{"formula": "monoclinic PdAuTe₄", "sg": "C2/m", "xc": "r²SCAN+rVV10", "free-carrier plasma frequency [eV]": 5.23, "vF,rms [×10⁵ m/s]": 7.92, "resistivity–mean free path product (ρλ) [×10⁻¹⁶ Ω m²]": 15.5, "smallest intraband plasma frequency [eV]": 3.60, "ωp,max [eV]": 5.97, "figure of merit ρλ along the optimal transport axis [×10⁻¹⁶ Ω m²]": 12.5}
{"formula": "tetragonal Ta₅MoSi₂", "sg": "P4̄m2", "xc": "PET-MAD-S 1.6 (machine-learned potential)", "lowest zone-centre optic mode frequency (negative when imaginary) [cm⁻¹]": 105.6}